Calculated properties

copper zirconium telluride (Cu4ZrTe4) (No. 121) was studied in r2SCAN+rVV10 and r2SCAN, where its maximum longitudinal piezoelectric stress coefficient equals 0.00 C/m2, its effective d_33 along the optimum direction equals 0.1 pC/N, its highest piezoelectric d constant for shear deformation equals 0.5 pC/N, its magnitude of the hydrostatic piezoelectric coefficient d_h equals 0.0 pC/N, its effective g_33 along the optimum direction equals 0.6 mV m/N and its maximum thickness-mode electromechanical coupling coefficient k_t² equals 0.0 %.

Within DFT (r2SCAN), aluminum nitride (AlN) (No. 136) is found to have a DOS effective mass m_d* of the conduction band of 0.35 m₀, an electron effective density of states (Nc) at 300 K of 5.2e+18 per cm³, an energy separation to the next conduction band of 2.25 eV, a valence-band hole effective mass of 1.5 m₀, a hole density-of-states effective mass of 3.3 m₀ and a VB effective density of states at 300 K of 1.5e+20 per cm³.

Within hybrid DFT (HSE06), barium strontium bismuth nitride (Ba2SrBiN) (No. 123) is found to have a theoretical E_g of 0.2 eV.

strontium europium iodide (SrEuI4) (No. 10) was studied in r2SCAN+rVV10, where its spontaneous magnetization equals 0.30 T.

ScGeTaO6 (No. 102) was studied in DFT (r2SCAN), where its refractive index for light polarized perpendicular to the c axis equals 2.109 and its n (E ∥ c) equals 2.219.

famatinite InGa3As4 was studied in hybrid DFT (HSE06), where its theoretical E_g (direct) equals 1.08 eV. As measured, In0.25Ga0.75As (alloy, F-43m) has a band gap of 1.18 eV (film, strained on GaAs, optical measurement).

Ca5In4Al intermetallic (No. 123) was studied in DFT (r2SCAN), where its mean Bader basin volume V_Bader of Ca equals 15.5 Å^3, its mean Bader basin volume V_Bader of In equals 40.7 Å^3 and its mean Bader basin volume V_Bader of Al equals 37.5 Å^3.

The (101) surface of DyNiGe (Pnma) (no spin) was studied in DFT (r2SCAN), where its surface energy σ equals 1.2 J m-2.